- potassium metagallate (KGaO2) [#33]: DD-r²SCANH with spin-orbit coupling calculated energy gap 6.78 eV
- TaRbCl6 [#216], temperature: 600, doping: 21: a constant relaxation time in r²SCAN CRTA Seebeck coefficient α at an n-type doping level of 10²¹ cm⁻³ and 600 K -196 μV/K, S (p-type, 10²¹ cm⁻³, 600 K, constant τ) 199 μV/K
- TaSiN2 [#156]: MACE-MPA-0 (machine-learned potential) C44 89.02 GPa, Poisson's ratio from the Hill-averaged bulk and shear moduli 0.322, polycrystalline longitudinal elastic wave velocity vl 6.198 km s⁻¹, transverse acoustic velocity vT in polycrystalline form 3.179 km s⁻¹, Debye temperature derived from elastic moduli 473.6 K
- TiCa2GeO6 [#12]: HSE06 ΔEf -2.80 eV atom⁻¹
- SrSb4 [Im-3m]: r²SCAN+rVV10, for the best-conducting or the mean polarisation ħω_p of the lowest plasmon (most conductive polarisation or polarisation average) 4.38 eV
- AlGa2N3 [#119], -1% biaxial strain in the (001) plane: PBEsol bulk modulus B 201 GPa
- HfCs2O3 [#63]: DD-r²SCANH with spin-orbit coupling calculated energy gap 7.00 eV
- BeHgZnTe3 [P3m1]: PBE hole eff. mass (directional harmonic avg.) 0.158 m_e, GH 20.48 GPa, modulus of elasticity (Hill average) 53.03 GPa, C11 69.53 GPa, C12 27.08 GPa